DFT results

When La3O4Te (P4/mmm) is calculated with DFT (r2SCAN), the real part of the relative permittivity at 633 nm is 1.5 and the imaginary permittivity ε″ at 633 nm is 0.68.